Computed values

GaRh5Mg2Si2 (space group P4/mbm, no. 127) / r²SCAN (remark: metallic, and in good metals electrons carry most of the heat) / K/G: 2.76 / longitudinal wave velocity: 5.71 km/s / sound velocity vT (shear mode): 2.82 km/s / Debye-averaged speed of sound: 3.17 km/s / T_Debye: 387 K / theoretical minimum κL: 1.1 W/mK
Ge0.75Sn0.25S (space group Pnma), random alloy / r²SCAN+rVV10 / formation energy from the elements: -0.34 eV per atom
Ca2PdCu4As3 (space group P-4m2) / r²SCAN / volumetric mass density: 6.42 g/cm3
AlNiCu2 (space group P4/mmm, no. 123) / r²SCAN / density of electronic states at εF: 0.50 per eV per atom
NiPuAs (space group P6_3/mmc, no. 194) / r²SCAN / nearest-neighbour Ni–As distance: 2.36 angstrom / nearest-neighbour Pu–Ni distance: 3.06 angstrom
CaRhSn2 (space group P21/m) / r²SCAN / average DOS within approximately ±0.4 eV of the Fermi level: 0.374 states/eV per atom
CsVOCl4 (space group C2) / r²SCAN / volume: 28.0 Å³ per atom
PbAs2O6 (space group P-31m, no. 162), Mo dopant on an As site / r²SCAN with HSE06 band edges / (+1/0) level relative to the valence band maximum: 1.66 eV / (+1/0) level's depth below the conduction band minimum: 2.20 eV